DFT results

- Al4 S7 Sr1 (Pmn2_1), 300 K: DFT-r2SCAN frequency at 50% cumulative lattice thermal conductivity for 100 nm grains 103 cm-1, frequency at 90% cumulative lattice thermal conductivity for 100 nm grains 423 cm-1
- Ag1 Bi2 Cl1 Se3 (P2_1/m), negative charge carriers (e⁻): HSE06 + spin-orbit coupling (S²σ/τ)_max at T = 300 K 8.0 ×10¹⁰ W/(m K² s), (S²σ/τ)_max at T = 600 K 18 ×10¹⁰ W/(m K² s), (S²σ/τ)_max at T = 900 K 27 ×10¹⁰ W/(m K² s)
- As1 H6 N2 (P-1): r²SCAN+rVV10 effective electron mass in the a direction 0.080 m0, electron effective mass at 13° from the b axis 12 m0, m_e* at 13° from the ab-plane normal 24 m0
- Li3DyEr2Te6 (C2/m): DFT-HSE06 (remark: 4f levels left out) calculated band gap 1.57 eV